Compound & Symmetry & Method & Result \\
\hline
RbBaPaO4 & I4mm & DFT (r2SCAN) & unit-cell volume (Z = 2) 268.0 Å³ \\
NiB & Pnma & DFT (r2SCAN) & unit-cell volume 63.37 Å³; number of formula units Z 4 \\
WN & P63mc & OFR2 & unit-cell volume (16 atoms) 162.1 Å³ \\
GdRh2Si2 & I4/mmm & HSE06+D3 & unit-cell volume 156.1 Å³; number of formula units Z 2 \\
GdTa3O9 & P321 & DFT-PBE & unit-cell volume 179.9 Å³; number of formula units Z 1; volume per atom 13.84 Å³ \\
SrBaHf2O6 & Fm-3m & DFT-PBEsol & unit-cell volume 560.2 Å³; number of formula units Z 4 \\
SrZrNi2Sb2 & R3m & DFT-PBE & unit-cell volume (hexagonal axes) 405.6 Å³; number of atoms in the cell 18; volume per atom 22.53 Å³ \\
ScZr2Cu3Al3 & Amm2 & PBEsol+SOC & unit-cell volume (18 atoms) 291.5 Å³; volume per atom 16.20 Å³ \\